At the PBEsol on HSE06 bands + spin-orbit coupling level, trigonal BTe (space group P-3m1) (remark: doubtful) shows a hole mobility at 300 K (mean over directions) of 896.0 cm²/(V s) and a hole mobility at 300 K (in the basal plane) of 1313 cm²/(V s). According to PBEsol on HSE06 bands + spin-orbit coupling, rhombohedral ordered AlP₀.₅Sb₀.₅ (space group R3m) (remark: doubtful) has a hole mobility at 300 K (mean over directions) of 636.9 cm²/(V s), a hole mobility at 300 K (in the basal plane) of 892.2 cm²/(V s), a hole mobility at 300 K (along c) of 126.2 cm²/(V s), a hole mobility at 300 K (in the strained plane, on average) of 892.2 cm²/(V s) and a hole mobility at 300 K (normal to the strained plane) of 126.2 cm²/(V s).